Computed values

Crystal & Symmetry & Case & experiment & Functional & Result \\
\hline
orthorhombic Cu2Mg6Pt & Immm & - & - & r2SCAN & mean Bader charge (Mg) 1.44 e; mean Bader charge (Pt) -3.85 e; mean Bader charge (Cu) -2.40 e \\
orthorhombic Br4Cs2Mn & Pnma & - & - & r2SCAN+U+rVV10 & Curie Weiss temperature -4.6 K \\
orthorhombic As2PuTc4 & Cmmm & - & - & r2SCAN & mean Bader charge (Pu) 1.42 e; mean Bader charge (Tc) 0.03 e; mean Bader charge (As) -0.78 e \\
skutterudite RhSb3 & - & - & bulk modulus 95 GPa (skutterudite, powder, 298 K, Birch fit below 10 GPa, B0' fixed at 6, high-pressure XRD) & SCAN & bulk modulus 103 GPa \\
tetragonal Ce2CuPdSb4 & P-4m2 & - & - & r2SCAN+rVV10 & calculated band gap 0.0 eV \\
trigonal InRh3Zr2 & P-3m1 & - & - & r2SCAN & wavelength (dip in reflectance) 670 nm; reflectance (dip in reflectance) 40 % \\
Sc5Zn2Sn & I4/mcm & - & - & r2SCAN & mean Bader charge (Sc) 1.33 e; mean Bader charge (Zn) -1.97 e; mean Bader charge (Sn) -2.42 e \\
Ba2MnS3 & Pnma & on the lattice of Ba2ZnS3 & - & HSE06 & mean distance to the nearest neighbour 2.655 Å; mean distance from the Mn site to its 4 nearest neighbours 2.422 Å \\